First-principles data

Formula; Symmetry; Case; Functional; Remark; Result
wurtzite gallium mononitride; P63mc, #186; As_N-V_Ga pair; r²SCAN; "As_N–v_Ga(0) can rearrange into a lower defect; As_N–v_Ga can rearrange into a lower defect"; binding energy (positive if they attract) (As_N(0) + v_Ga(0) → As_N–v_Ga(0)) 3.71 eV
HfZrO4; Pc; Si on Hf's site next to Si on Hf's site, an ordered alloy; r²SCAN; some electrons of Si_Hf–Si_Hf(-2) may be the host's own; binding energy (positive if they attract) (Si_Hf(-1) + Si_Hf(-1) → Si_Hf–Si_Hf(-2)) 0.87 eV
alpha-quartz silicon(IV) oxide; P3221, #154; V_Si-Li_i pair; r²SCAN; "the host may rearrange around v_Si–Li_i(-1); the host may rearrange around v_Si(-2)"; binding energy (positive if they attract) (v_Si(-2) + Li_i(+1) → v_Si–Li_i(-1)) 3.94 eV
HfO2; Pca21; Mg on Hf's site next to Ti on Hf's site; HSE06; Mg_Hf–Ti_Hf(-4) may not be converged; binding energy (positive if they attract) (Mg_Hf(-2) + Ti_Hf(-2) → Mg_Hf–Ti_Hf(-4)) -0.58 eV
4H-carborundum; -; S_C-C_i pair; HSE06; S_C–C_i(-1) has rearranged away from the named sites; binding energy (positive if they attract) (S_C(0) + C_i(-1) → S_C–C_i(-1)) 2.43 eV
diamond cubic Si; Fd-3m; S on Si's site next to S on Si's site; HSE06; -; "binding energy (positive if they attract) (Fermi level at the valence band's top) 1.28 eV; binding energy (positive if they attract) (Fermi level at mid-gap) 2.35 eV; binding energy (positive if they attract) (Fermi level at the conduction band's bottom) 2.36 eV; binding energy (positive if they attract) (between neutral defects) 2.36 eV"
sapphire (aluminum(III) oxide); -; Mg_Al-Cu_i pair; HSE06; "the host may rearrange around Mg_Al–Cu_i(-2); Mg_Al–Cu_i can rearrange into a lower defect; the host may rearrange around Cu_i(-1)"; binding energy (positive if they attract) (Fermi level at the conduction band's bottom) -0.09 eV
bixbyite diindium trioxide; Ia-3, #206; Ga_In-N_O pair; r²SCAN; -; "binding energy (positive if they attract) (Ga_In(0) + N_O(+3) → Ga_In–N_O(+3)) 0.89 eV; binding energy (positive if they attract) (Ga_In(0) + N_O(+2) → Ga_In–N_O(+2)) 0.91 eV; binding energy (positive if they attract) (Ga_In(0) + N_O(+1) → Ga_In–N_O(+1)) 0.56 eV; binding energy (positive if they attract) (Ga_In(0) + N_O(0) → Ga_In–N_O(0)) 0.11 eV; binding energy (positive if they attract) (Ga_In(0) + N_O(-1) → Ga_In–N_O(-1)) -0.01 eV"